r2SCAN+rVV10+SOC predicts that rhombohedral Sc2MgTe4 in R-3m has a ΔHf of -1.27 eV/atom. r2SCAN gives a random solid solution of Zn0.125Mg0.875GeP2 in I-42d a ΔHf of -0.38 eV/atom. vdW-DF3-opt2 predicts that hexagonal NaRb2P in P63/mmc has a ΔHf of -0.29 eV/atom. PBEsol gives tetragonal Ca2SrSi in P4/mmm a ΔHf of -0.17 eV/atom. PBEsol predicts that tetragonal CuTi2Ge in P4/mmm has a ΔHf of -0.42 eV/atom. r2SCAN+rVV10 gives monoclinic PaSrK2Se4 in P2/m a ΔHf of -1.83 eV/atom. r2SCAN gives Mg3ZnSi4As8 in P1 a ΔHf of -0.38 eV/atom. PBEsol gives monoclinic W8Ta2Hf in C2/m a ΔHf of -0.04 eV/atom. LDA gives orthorhombic W4MoTa3 in Cmmm (remark: doubtful: it includes the strain energy of another functional's geometry) a ΔHf of -0.08 eV/atom. r2SCAN gives rhombohedral CrCoO3 in R3c a ΔHf of -1.85 eV/atom. r2SCAN+U predicts that triclinic CaCo2P4O14 in P1 has a ΔHf of -2.28 eV/atom. PBEsol predicts that orthorhombic Co3Fe in Pmmn (remark: doubtful: the run may have ended in a false, metastable or unconverged electronic or spin state) has a ΔHf of 0.08 eV/atom.